According to DFT-PBEsol, B1 TlCl has a unit cell volume (Z = 4) of 253.6 Å³ and a volume per atom of 31.70 Å³. At the rVV10 level, CuSiS3 (#51) shows a cell volume of 210.3 Å³ and a number of formula units Z of 2. At the SevenNet-0 (machine-learned potential) level, Al2Ni (#140) shows a conventional cell volume (12 atoms) of 173.7 Å³ and a volume per atom of 14.48 Å³. According to DFT-r2SCAN, KSbO3 (I4132) has a unit-cell volume (40 atoms) of 596.8 Å³. At the DFT-r2SCAN level, MgB2O4 (C2/c) shows a cell volume V (28 atoms) of 219.0 Å³ and a volume per atom of 7.820 Å³. According to DFT-r2SCAN, NbRuAl2 (#123) has a volume of the conventional unit cell (4 atoms) of 59.92 Å³ and a volume per atom of 14.98 Å³. At the r2SCAN+rVV10 level, LaRh2Ge2 (#139) shows a cell volume V of 184.7 Å³ and a number of formula units Z of 2. According to DFT-r2SCAN, Cu3SbTe4 (#31) has a conventional cell volume of 445.3 Å³ and a number of formula units Z of 2. According to SevenNet-0 (machine-learned potential), BaSbO3 (R-3) has a cell volume (hexagonal axes, 30 atoms) of 471.4 Å³. According to DFT-PBE, In3Al2N2Sb3 (Imm2) has a unit-cell volume of 476.2 Å³ and a number of atoms in the cell of 20. According to DFT-r2SCAN, Ni9O10 (P-1) has a unit-cell volume of 175.9 Å³ and a number of atoms in the cell of 19. At the r2SCAN+rVV10 level, Na3Sc2PuTe6 (#12) shows a volume of the unit cell (Z = 2) of 715.0 Å³. At the BEEF-vdW level, Y2Sc2As3S (#65) shows a unit cell volume of 357.8 Å³, a number of formula units Z of 2 and a volume per atom of 22.36 Å³. According to PET-OMat-S (machine-learned potential), Ca2LaPt2PdPb3 (#38) has a conventional cell volume (Z = 2) of 440.3 Å³ and a volume per atom of 24.46 Å³. At the DFT-r2SCAN level, ScPt2Al (#194) shows a cell volume V of 135.6 Å³ and a number of formula units Z of 2. According to r2SCAN+rVV10, CsRbGeS3 (C2/m) has a conventional cell volume of 757.4 Å³ and a number of formula units Z of 4.